- rhombohedral thallium bismuth sulfide (TlBiS2) [R-3m]: r2SCAN+rVV10 vibrational entropy (50 K) 40.0 J/(mol K), vibrational entropy (100 K) 84.0 J/(mol K), vibrational entropy (200 K) 143.2 J/(mol K), vibrational entropy (298 K) 180.8 J/(mol K), vibrational entropy (600 K) 249.6 J/(mol K), vibrational entropy (1000 K) 300.0 J/(mol K)
- orthorhombic Ca5Al2Si2N8 [Pbcn]: DFT-r2SCAN vibrational entropy (50 K) 8 J/(mol K), vibrational entropy (100 K) 53 J/(mol K), vibrational entropy (200 K) 168 J/(mol K), vibrational entropy (298 K) 275 J/(mol K), vibrational entropy (600 K) 517 J/(mol K), vibrational entropy (1000 K) 721 J/(mol K)
- cubic Na4Ga3Ge3O12(BH4) [P-43n]: DFT-r2SCAN vibrational entropy (50 K) 40 J/(mol K), vibrational entropy (100 K) 140 J/(mol K), vibrational entropy (200 K) 348 J/(mol K), vibrational entropy (298 K) 516 J/(mol K), vibrational entropy (600 K) 880 J/(mol K), vibrational entropy (1000 K) 1188 J/(mol K)
- hexagonal lanthanum iron aluminum sulfide La3FeAlS7 [P63]: DFT-r2SCAN vibrational entropy (50 K) 40 J/(mol K), vibrational entropy (100 K) 125 J/(mol K), vibrational entropy (200 K) 271 J/(mol K), vibrational entropy (298 K) 376 J/(mol K), vibrational entropy (600 K) 575 J/(mol K), vibrational entropy (1000 K) 726 J/(mol K)
- tetragonal strontium gallium aluminum sulfide SrGaAlS4 [P4/nbm]: DFT-r2SCAN vibrational entropy (50 K) 20.3 J/(mol K), vibrational entropy (100 K) 63.7 J/(mol K), vibrational entropy (200 K) 141.4 J/(mol K), vibrational entropy (298 K) 199.5 J/(mol K), vibrational entropy (600 K) 313.6 J/(mol K), vibrational entropy (1000 K) 401.1 J/(mol K)
- rhombohedral bismuth indium selenide BiInSe3 [R3m]: r2SCAN+rVV10 vibrational entropy (50 K) 39.5 J/(mol K), vibrational entropy (100 K) 95.5 J/(mol K), vibrational entropy (200 K) 171.0 J/(mol K), vibrational entropy (298 K) 219.0 J/(mol K), vibrational entropy (600 K) 304.5 J/(mol K), vibrational entropy (1000 K) 368.0 J/(mol K)
- BaSrMgSbP [Cmc21]: r2SCAN+rVV10 vibrational entropy (50 K) 26.0 J/(mol K), vibrational entropy (100 K) 72.5 J/(mol K), vibrational entropy (200 K) 143.0 J/(mol K), vibrational entropy (298 K) 189.0 J/(mol K), vibrational entropy (600 K) 274.0 J/(mol K), vibrational entropy (1000 K) 337.0 J/(mol K)
- orthorhombic Al2GeO4 [Ama2]: DFT-r2SCAN vibrational entropy (50 K) 7.0 J/(mol K), vibrational entropy (100 K) 28.0 J/(mol K), vibrational entropy (200 K) 74.9 J/(mol K), vibrational entropy (298 K) 117.6 J/(mol K), vibrational entropy (600 K) 215.6 J/(mol K), vibrational entropy (1000 K) 298.9 J/(mol K)
- Fe6GaSi [P4/mmm]: DFT-r2SCAN vibrational entropy (50 K) 8.8 J/(mol K), vibrational entropy (100 K) 47.2 J/(mol K), vibrational entropy (200 K) 137.6 J/(mol K), vibrational entropy (298 K) 205.6 J/(mol K), vibrational entropy (600 K) 337.6 J/(mol K), vibrational entropy (1000 K) 438.4 J/(mol K)
- tetragonal chromium germanide Cr5Ge3 [I4/mcm]: DFT-r2SCAN vibrational entropy (50 K) 23.2 J/(mol K), vibrational entropy (100 K) 85.6 J/(mol K), vibrational entropy (200 K) 192.0 J/(mol K), vibrational entropy (298 K) 265.6 J/(mol K), vibrational entropy (600 K) 400.0 J/(mol K), vibrational entropy (1000 K) 501.6 J/(mol K)
- orthorhombic Er3Ag3Ga8 intermetallic [Immm]: DFT-r2SCAN vibrational entropy (50 K) 78 J/(mol K), vibrational entropy (100 K) 221 J/(mol K), vibrational entropy (200 K) 427 J/(mol K), vibrational entropy (298 K) 559 J/(mol K), vibrational entropy (600 K) 798 J/(mol K), vibrational entropy (1000 K) 976 J/(mol K)
- rhombohedral copper rhodium fluoride CuRhF6 [R-3]: DFT-r2SCAN vibrational entropy (50 K) 8.8 J/(mol K), vibrational entropy (100 K) 39.2 J/(mol K), vibrational entropy (200 K) 109.6 J/(mol K), vibrational entropy (298 K) 169.6 J/(mol K), vibrational entropy (600 K) 293.6 J/(mol K), vibrational entropy (1000 K) 392.0 J/(mol K)
- rhombohedral magnesium nickel fluoride MgNiF6 [R-3]: r2SCAN+U vibrational entropy (50 K) 8.0 J/(mol K), vibrational entropy (100 K) 35.2 J/(mol K), vibrational entropy (200 K) 98.4 J/(mol K), vibrational entropy (298 K) 154.4 J/(mol K), vibrational entropy (600 K) 275.2 J/(mol K), vibrational entropy (1000 K) 372.8 J/(mol K)
- SiS2 [P21/c]: r2SCAN+rVV10 vibrational entropy (50 K) 7.5 J/(mol K), vibrational entropy (100 K) 21.9 J/(mol K), vibrational entropy (200 K) 48.9 J/(mol K), vibrational entropy (298 K) 71.1 J/(mol K), vibrational entropy (600 K) 117.6 J/(mol K), vibrational entropy (1000 K) 154.2 J/(mol K) [experiment: SiS2 (Ibam): standard entropy 80.3 J/(mol K) (298 K)]
- monoclinic LaCuTeS [P21/c]: DFT-r2SCAN vibrational entropy (50 K) 21.2 J/(mol K), vibrational entropy (100 K) 60.4 J/(mol K), vibrational entropy (200 K) 117.2 J/(mol K), vibrational entropy (298 K) 154.4 J/(mol K), vibrational entropy (600 K) 222.8 J/(mol K), vibrational entropy (1000 K) 273.2 J/(mol K)
- monoclinic lanthanum yttrium indium selenide LaYIn2Se4 [P2/m]: r2SCAN+rVV10 vibrational entropy (50 K) 72.8 J/(mol K), vibrational entropy (100 K) 168.0 J/(mol K), vibrational entropy (200 K) 292.0 J/(mol K), vibrational entropy (298 K) 368.8 J/(mol K), vibrational entropy (600 K) 506.4 J/(mol K), vibrational entropy (1000 K) 608.0 J/(mol K)